Calculated properties

| compound | space group | method | remark | result |
|---|---|---|---|---|
| CaFeOS | Cmc2$_1$, no. 36 | MACE-MPA-0 (machine-learned potential) | doubtful: it relaxed to a cell whose proportions differ from the given one's by over 8% | cell volume (16 atoms) 291.5 Å³; volume per atom 18.22 Å³ |
| ordered Hf$_{1.5}$Zr$_{0.5}$NbN$_3$ | P3m1, no. 156 | DFT (PBE) | - | cell volume 137.4 Å³; number of atoms in the cell 12 |
| Hf$_2$Sn | Cmmm, no. 65 | DFT (LDA) | - | cell volume 244.4 Å³; number of atoms in the cell 12 |
| hafnium indium carbide MAX phase | - | PBE+D3 | - | cell volume 138.8 Å³; number of formula units Z 2 |
| SrCaCu$_2$F$_8$ | I$\bar{4}$, no. 82 | DFT (r2SCAN) | - | cell volume 324.0 Å³; number of formula units Z 2; volume per atom 13.50 Å³ |
| CsIn$_3$As$_2$Te$_2$ | I$\bar{4}$m2, no. 119 | r2SCAN+rVV10 | - | cell volume 538.2 Å³; number of atoms in the cell 16; volume per atom 33.64 Å³ |
| GaIn$_3$N$_3$As | P3m1, no. 156 | DFT (PBEsol) | - | cell volume (Z = 1) 135.6 Å³; volume per atom 16.95 Å³ |
| Ga$_2$InNSb$_2$ | Cm, no. 8 | HSEsol+SOC | - | cell volume (Z = 2) 272.6 Å³; volume per atom 22.72 Å³ |
| Sr$_3$CrF$_8$ | Immm, no. 71 | r2SCAN+U | - | cell volume (24 atoms) 361.2 Å³ |
| γ-CuTi-type TiAg | - | DFT (PBEsol) | - | cell volume 66.47 Å³; number of formula units Z 2 |
| MgPbZnSe$_3$ | P3m1, no. 156 | PBEsol+D3(BJ) | - | cell volume (6 atoms) 162.6 Å³ |
| RbKCl2F2 | Cmcm | MS0 | - | cell volume (24 atoms) 571.2 Å³ |
| IrB$_4$ | R$\bar{3}$m, no. 166 | hybrid DFT (HSE06) | - | cell volume (hexagonal axes, Z = 3) 124.5 Å³ |
| YCu$_2$Zn$_9$ | I4$_1$/amd, no. 141 | DFT (PBEsol) | - | cell volume 694.1 Å³; number of formula units Z 4; volume per atom 14.46 Å³ |
| ThRhGa | P$\bar{6}$2m, no. 189 | DFT (r2SCAN) | - | cell volume (Z = 3) 182.9 Å³ |
| Ni2CuIn | I-4m2 | PET-OMat-S (machine-learned potential) | - | cell volume 106.7 Å³; number of atoms in the cell 8 |